Formula; Symmetry; Case; Functional; Calculated smallest direct gap [eV]
rhombohedral Al3B2NP4; R3m, #160; -; r2SCAN; 0.422
monoclinic Al3AsInSb3; Cm, #8; -; QSGW; 1.400
Al3As2Sb; I-4m2; at 4 GPa; HSE06; 1.963
rhombohedral As6Ga4In3P; R3m, #160; -; HSE06; 0.610